Simulation summary

At the r²SCAN level, Ag4As3Ba2Sb (P-4m2, tetragonal) shows a DOS at EF of 0.31 per eV per atom.

According to r²SCAN, GaPtSc2 (P21/m, monoclinic) has a DOS at EF of 0.42 per eV per atom.

According to r²SCAN, Sr2Zn3Si (Fmmm) has a DOS at EF of 0.39 per eV per atom.

According to r²SCAN, hexagonal Ni2In (P63/mmc) has a DOS at EF of 0.49 per eV per atom.

According to r²SCAN, CaPd5Sn (P4/mmm, tetragonal) has a DOS at EF of 0.29 per eV per atom.

At the r²SCAN level, CaMg2Cu2Sn2 (R-3m) shows a DOS at EF of 0.21 per eV per atom.

According to r²SCAN, BiZr8 (I4/mmm, tetragonal) has a DOS at EF of 1.12 per eV per atom.

At the r2SCAN+rVV10 level, Bi7Sb3 (R3m) shows a DOS at EF of 0.088 per eV per atom.

According to r²SCAN, CoPt12In3 (P4/mmm) has a DOS at EF of 0.79 per eV per atom.

At the r²SCAN level, Ni9GaAl2 (P4/mmm) shows a DOS at EF of 0.51 per eV per atom.

According to r²SCAN, BaLa4Mg5 (P4/mmm, tetragonal) has a DOS at EF of 0.93 per eV per atom.

According to r2SCAN+rVV10, Ag2HgSnTeSe3 (Cm) has a DOS at EF of 0.005 per eV per atom.

At the r²SCAN level, HfSbSn (P4/nmm, tetragonal) shows a DOS at EF of 0.39 per eV per atom.

According to r²SCAN, NiP2Ti6 (P-62m, hexagonal) has a DOS at EF of 0.80 per eV per atom.

At the r²SCAN level, Ba3Ir2O9Sr (P-3m1, trigonal) shows a DOS at EF of 0.16 per eV per atom.

According to r2SCAN+rVV10, Br2HPa (P63/mmc, hexagonal) has a DOS at EF of 0.046 per eV per atom.

At the r²SCAN level, Co2Fe (C2/m, monoclinic) shows a DOS at EF of 0.67 per eV per atom.

According to r²SCAN, Al4NbTi5 (P4/mmm, tetragonal) has a DOS at EF of 0.61 per eV per atom.

At the r2SCAN+rVV10 level, InTe6Ti3 (P21/m, monoclinic) shows a DOS at EF of 0.39 per eV per atom.

At the r²SCAN level, CuIrNi4 (C2/m, monoclinic) shows a DOS at EF of 1.05 per eV per atom.

At the r²SCAN level, RaAl4 (I4/mmm) shows a DOS at EF of 0.23 per eV per atom.

According to r²SCAN, CaPdPt2Si2 (P-3m1, trigonal) has a DOS at EF of 0.34 per eV per atom.

According to r2SCAN+rVV10, W2TeSe3 (Pm) has a DOS at EF of 0.081 per eV per atom.

According to r²SCAN, Pt2SSe3Y6 (C2/m, monoclinic) has a DOS at EF of 0.50 per eV per atom.

According to r²SCAN, Y2InSi2 (Pbam) has a DOS at EF of 0.30 per eV per atom.

At the r²SCAN level, Y8NTe4S3 (R-3m) shows a DOS at EF of 0.26 per eV per atom.

According to r2SCAN+rVV10, Tl3VSb3Se8 (R-3m) has a DOS at EF of 0.21 per eV per atom.

At the r²SCAN level, Au2F (C2) shows a DOS at EF of 0.26 per eV per atom.

According to r²SCAN, La2Mg4NiRu (Amm2, orthorhombic) has a DOS at EF of 0.63 per eV per atom.

At the r²SCAN level, AuBaGe2SiSr (Fmmm, orthorhombic) shows a DOS at EF of 0.16 per eV per atom.

At the r²SCAN level, Ag5Sr2Zn5 (Pmmm, orthorhombic) shows a DOS at EF of 0.39 per eV per atom.

According to r²SCAN, CaLa2Ni6Pt3 (R-3m) has a DOS at EF of 0.53 per eV per atom.